DFT results

Be$_2$CaAs$_2$ [P-3m1, no. 164] by HSE06 + SOC => Seebeck coefficient at zero doping and 600 K with 1/τ(E) ∝ DOS(E) 860 uV/K, Seebeck coefficient at zero doping and 900 K with 1/τ(E) ∝ DOS(E) 546 uV/K
LaAs$_2$P [Pm, no. 6] by r2SCAN + SOC (remark: The undoped crystal's own electrons and holes change the coefficient by 10 μV/K or more up to 10¹⁹ per cm³ at 300 K, up to 10²⁰ at 600 K and up to 10²¹ at 900 K, and the second set's often at heavier doping and lower temperature too. Those values, of which some even have their sign reversed, hang on the overlap, and on giving electrons and holes the same relaxation time. r2SCAN can close a real gap. HSE06 gives these bands no gap) => Seebeck coefficient at zero doping and 300 K with 1/τ(E) ∝ DOS(E) -30 uV/K, Seebeck coefficient at zero doping and 600 K with 1/τ(E) ∝ DOS(E) -57 uV/K, Seebeck coefficient at zero doping and 900 K with 1/τ(E) ∝ DOS(E) -62 uV/K
SnCdAg$_2$SeS$_3$ [Cm, no. 8] by r2SCAN + SOC (remark: The undoped crystal's own electrons and holes change the coefficient by 10 μV/K or more up to 10¹⁸ per cm³ at 600 K and up to 10¹⁹ at 900 K, and the second set's often at heavier doping and lower temperature too. Those values, of which some even have their sign reversed, hang on the gap, and on giving electrons and holes the same relaxation time. r2SCAN usually makes a gap too narrow. HSE06 gives these bands a gap of 1.14 eV) => Seebeck coefficient at zero doping and 300 K with 1/τ(E) ∝ DOS(E) -852 uV/K, Seebeck coefficient at zero doping and 600 K with 1/τ(E) ∝ DOS(E) -410 uV/K, Seebeck coefficient at zero doping and 900 K with 1/τ(E) ∝ DOS(E) -259 uV/K
Ga$_2$ZnTe$_4$ [P-42m, no. 111] by r2SCAN + SOC (remark: The undoped crystal's own electrons and holes change the coefficient by 10 μV/K or more up to 10¹⁸ per cm³ at 900 K, and the second set's often at heavier doping and lower temperature too. Those values hang on the gap, and on giving electrons and holes the same relaxation time. r2SCAN usually makes a gap too narrow. HSE06 gives these bands a gap of 1.08 eV) => Seebeck coefficient at zero doping and 600 K with 1/τ(E) ∝ DOS(E) -499 uV/K, Seebeck coefficient at zero doping and 900 K with 1/τ(E) ∝ DOS(E) -361 uV/K